DFT results

Crystal; Symmetry; Method; Result
PtMnO3; R-3, #148; DFT (PBEsol); "volume of the conventional unit cell (hexagonal axes) 332.4 Å³; number of atoms in the cell 30"
Ti2SnBaO7; Imma, #74; DFT-LDA; conventional cell volume (44 atoms) 526.8 Å³
NaBaAgHfS4; P-42c; DFT (PBEsol); conventional cell volume (16 atoms) 396.7 Å³
Al3GaIn2P3As3; Cm, #8; DFT (PBEsol); conventional cell volume (Z = 2) 556.2 Å³
Al3Cu2Pd; P-3m1, #164; r2SCAN meta-GGA; "unit cell volume (Z = 1) 80.10 Å³; volume per atom 13.35 Å³"
TiNbRu2; P4/mmm; r2SCAN meta-GGA; "conventional cell volume 60.61 Å³; number of formula units Z 1"
HfTa; P4/mmm; MACE-MPA-0 (machine-learned potential); "unit cell volume 40.34 Å³; number of formula units Z 1"
MoWTaP3; R3, #146; HISS+SOC; volume of the conventional unit cell (hexagonal axes, Z = 3) 260.6 Å³